Computed values

Crystal  Symmetry  Method  Remark  Result
Cr1 K1 O6 Os1  P312  HSE06 hybrid DFT  -  computed minimum direct band gap 1.34 eV; computed electronic band gap Eg with SOC included 1.14 eV
Cu1 La3 O2 S3  Pnma  PBE0  -  computed minimum direct band gap 2.56 eV
C3H6O2  Pnma  HSE06 hybrid DFT  -  computed minimum direct band gap 5.67 eV; computed electronic band gap Eg with SOC included 5.65 eV
Cl5 Fr3 Mn1  I4/mcm  HSE06 hybrid DFT  -  computed minimum direct band gap 5.27 eV; computed electronic band gap Eg with SOC included 5.20 eV
Ag2 Hg1 Se4 Si1  I4̄2m  HSE06 hybrid DFT  -  computed minimum direct band gap 0.99 eV; computed electronic band gap Eg with SOC included 0.91 eV; computed lowest direct bandgap including spin-orbit interaction 0.91 eV
Ce2 Na3 Pr1 S6  C2/m  r2SCAN meta-GGA  4f levels left out  computed minimum direct band gap 0.79 eV
F6 Ge1 Zr1  P2/c  HSE06 hybrid DFT  -  computed minimum direct band gap 5.88 eV; computed electronic band gap Eg with SOC included 5.80 eV
Sr2InO3F  P4/nmm  HSE06 hybrid DFT  -  computed minimum direct band gap 4.52 eV; computed electronic band gap Eg with SOC included 3.57 eV
Bi1 Se3 Si1  R3̄  GW (G0W0@r²SCAN)  -  computed minimum direct band gap 1.60 eV; QP renormalization factor Z_VBM 0.76; Z_CBM 0.78; computed electronic band gap Eg with SOC included 1.07 eV; computed lowest direct bandgap including spin-orbit interaction 1.07 eV
S8 Sb3 Tl3 U1  R3̄m  HSE06 hybrid DFT  -  computed minimum direct band gap 0.81 eV
scheelite-type CaSeO₄  -  HSE06 hybrid DFT  -  computed minimum direct band gap 5.83 eV; computed electronic band gap Eg with SOC included 5.78 eV
Ag1 Hg2 I5  P1  r²SCAN+rVV10  -  computed minimum direct band gap 1.86 eV; computed electronic band gap Eg with SOC included 1.59 eV
As1 Ba1 Cs1 Se4  Pnma  HSE06 hybrid DFT  -  computed minimum direct band gap 1.14 eV
Ag1 Nb1 O4 Rb2  I4̄  r2SCAN meta-GGA  -  computed minimum direct band gap 3.39 eV
F1 Mo1 O4 Sm1  P2₁/c  r2SCAN meta-GGA  4f levels left out  computed minimum direct band gap 4.35 eV
As2 Be4 Se3 Si1  I4̄m2  HSE06 hybrid DFT  -  computed minimum direct band gap 2.23 eV